Simulation summary

compound  space group  theory  result
Zr<sub>2</sub>O  Pnnm, orthorhombic  HSE06  unit cell volume (Z = 2) 94.32 Å³
ScMg<sub>2</sub>Cu  I4/mmm, tetragonal  r²SCAN  volume of the unit cell 311.5 Å³; number of formula units Z 4; volume per atom 19.47 Å³
BaAg<sub>2</sub>SnTe<sub>4</sub>  I222, orthorhombic  r²SCAN  volume of the unit cell 558.0 Å³; number of formula units Z 2; volume per atom 34.87 Å³
Cs<sub>4</sub>Cu<sub>4</sub>Se<sub>5</sub>  C2/m, monoclinic  r²SCAN  unit-cell volume 788.1 Å³; number of atoms in the cell 26
BaCd<sub>2</sub>Sb<sub>2</sub>  P-3m1, trigonal  r²SCAN  unit cell volume 163.9 Å³; number of formula units Z 1; volume per atom 32.77 Å³
Na2Zn4W4SiO16F6  C2/m  r2SCANh  unit cell volume (Z = 2) 743.2 Å³
Ru<sub>5</sub>Ir<sub>6</sub>Co  Immm, orthorhombic  PBEsol  cell volume (24 atoms) 322.7 Å³
Al6P2As3Sb  Cm  PBEsol+D3  cell volume V (Z = 2) 551.9 Å³
InB<sub>3</sub>P<sub>4</sub>  Cm, monoclinic  MACE-MPA-0 (machine-learned potential)  volume of the unit cell (Z = 2) 231.4 Å³
Ti<sub>2</sub>IrRh<sub>3</sub>Sn<sub>2</sub>  C222, orthorhombic  PET-MAD-S 1.6 (machine-learned potential)  conventional cell volume (Z = 2) 250.3 Å³
PbCdS<sub>2</sub>  P4/mmm, tetragonal  PET-MAD-S 1.6 (machine-learned potential)  volume of the unit cell 94.81 Å³; number of atoms in the cell 4
AgBi<sub>2</sub>F<sub>12</sub>  P-1, triclinic  PBE  unit cell volume 269.7 Å³; number of formula units Z 1; volume per atom 17.98 Å³